[vdW-DF3-opt1] trigonal C2Nb3P2Zr (P3m1, #156): volume of the conventional unit cell (8 atoms) = 111.4 Å³
[DFT (r2SCAN)] monoclinic Cu5FO4 (P2/c, #13): unit cell volume (40 atoms) = 445.2 Å³
[EAM (force field)] monoclinic Ta3W4 (C2/m, #12): unit cell volume (Z = 2) = 233.0 Å³
[DFT (r2SCAN)] MnP-type NiSi (Pnma): volume of the unit cell = 95.17 Å³, number of formula units Z = 4, volume per atom = 11.90 Å³
[DFT (r2SCAN)] orthorhombic CaPtY (Pnma, #62): unit cell volume (12 atoms) = 312.6 Å³, volume per atom = 26.05 Å³
[r²SCAN+rVV10] monoclinic Na2Se6Tb2Zr (C2/m, #12): volume of the conventional unit cell (22 atoms) = 579.3 Å³
[DFT (r2SCAN)] Mo2Zn2C (P63/mmc): cell volume = 144.9 Å³, number of atoms in the cell = 10, volume per atom = 14.49 Å³
[DFT (r2SCAN)] rhombohedral CoCrF6 (R-3, #148): unit cell volume (hexagonal axes, Z = 3) = 278.2 Å³
[DFT (r2SCAN)] tetragonal BaGe2P2 (P42mc, #105): volume of the conventional unit cell = 500.8 Å³, number of formula units Z = 4
[BEEF-vdW] antiperovskite CuMn3N (remark: not the ground state): cell volume = 60.08 Å³, number of atoms in the cell = 5
[DFT (r2SCAN)] cubic Os4Sb12Tl (Im-3, #204): cell volume = 832.0 Å³, number of formula units Z = 2
[rev-vdW-DF2] hexagonal Mo3NbTe8 (P-6m2, #187): unit cell volume = 307.7 Å³, number of atoms in the cell = 12